Fe2Si8As3P5 in P1, P1 order with 53% unlike pairs | DFT-r2SCAN | relative energy taking the P1 atomic ordering with 58% unlike-species pairs as zero -5.585 meV/atom